Calculations on Li₂FeAlO₄ (space group P2/m) with PET-OMat yield a MLIP-predicted thermal pressure coefficient αK_T at 300 K of 4.96 MPa/K.
With PET-OMAD, we obtain for Na₂ZnSiS₄ (space group I4̄2m) a MLIP-predicted thermal pressure coefficient αK_T at 300 K of 3.10 MPa/K.
Calculations on ZrTe (space group P-6m2) with PET-OMAD yield a MLIP-predicted thermal pressure coefficient αK_T at 300 K of 2.65 MPa/K.
With PET-OMat, we obtain for Zn₂NiGeO₅ (space group Cm) a MLIP-predicted thermal pressure coefficient αK_T at 300 K of 4.45 MPa/K.